- PrRe4Si2(001) surface (Cmmm), outermost layer half a layer of PrRe2, subsurface Re2Si2: r²SCAN shift of the outer Pr atoms toward the vacuum, relative to the slab midplane -0.22 Å, shift of the outer Re atoms toward the vacuum, relative to the slab midplane -0.14 Å